First-principles data

Task: estimate the r²SCAN + spin-orbit coupling result for Ni₄Fe₅ (I4/mmm).
Answer: anisotropy constant K -0.93 MJ/m³, MAE -0.066 meV per magnetic atom and magnetization due to electron spin 1.95 T

Task: estimate the r²SCAN + spin-orbit coupling result for Pd₆NiV₂ (Fmmm).
Answer: anisotropy constant K 0.084 MJ/m³, MAE 0.033 meV per magnetic atom, magnetocrystalline anisotropy field μ₀H_A 0.86 T, magnetic hardness parameter κ 1.32, theoretical limit of the magnetic energy product (BH)_max 12 kJ/m³ and magnetization due to electron spin 0.25 T

Q: What does r²SCAN + spin-orbit coupling give for MnSr₄P₄ (P4₂/nmc)?
A: The anisotropy constant K is 0.098 MJ/m³, the MAE is 0.15 meV per magnetic atom and the magnetization due to electron spin is 0.14 T.

Q: What does r²SCAN + spin-orbit coupling give for TaInMnO₆ (P4₂nm)?
A: The anisotropy constant K is -0.12 MJ/m³ and the MAE is -0.076 meV per magnetic atom.

Q: What does r²SCAN + spin-orbit coupling give for Mn₃VTa₂ (P6₃/mmc)?
A: The anisotropy constant K is 5.85 MJ/m³ and the MAE is 0.78 meV per magnetic atom.

Q: What does r²SCAN + spin-orbit coupling give for Fe₃W (P4/mmm)?
A: The anisotropy constant K is -4.27 MJ/m³, the MAE is -0.45 meV per magnetic atom and the magnetization due to electron spin is 1.55 T.

Q: What does r²SCAN + spin-orbit coupling give for IrCo₃Sc₄ (Pmmm)?
A: The anisotropy constant K is 3.03 MJ/m³ and the MAE is 0.80 meV per magnetic atom.

Task: estimate the r²SCAN + spin-orbit coupling result for BaMn2O3 (Immm).
Answer: anisotropy constant K 0.53 MJ/m³ and MAE 0.14 meV per magnetic atom

Task: estimate the r²SCAN + spin-orbit coupling result for FePd5Pt2 (Pbam).
Answer: anisotropy constant K 1.71 MJ/m³, MAE 1.3 meV per magnetic atom, magnetocrystalline anisotropy field μ₀H_A 7.5 T, magnetic hardness parameter κ 2.57, theoretical limit of the magnetic energy product (BH)_max 65 kJ/m³ and magnetization due to electron spin 0.57 T

Task: estimate the r²SCAN + spin-orbit coupling result for Ir₄Ru₄Co (I4/mmm).
Answer: anisotropy constant K 3.89 MJ/m³, MAE 3.0 meV per magnetic atom and magnetization due to electron spin 0.10 T

Task: estimate the r²SCAN + spin-orbit coupling result for MnZnO₂ (I4̄2d).
Answer: anisotropy constant K -0.089 MJ/m³ and MAE -0.028 meV per magnetic atom

Task: estimate the r²SCAN + spin-orbit coupling result for Pt₈NiMn₂ (C2/m).
Answer: anisotropy constant K 2.62 MJ/m³, MAE 0.89 meV per magnetic atom and magnetization due to electron spin 0.11 T